{"compound": "C-doped h-BN under an applied strain of (+2, +2)% with dopants on B sites (-1,0), (-1,1), (0,0), (0,1) and N sites (-1,-1), (-1,0), (0,-1), (0,0)", "method": "r²SCAN Berry phase and orbital centroids", "permanent dipole difference of the optical transition [D]": 4.75}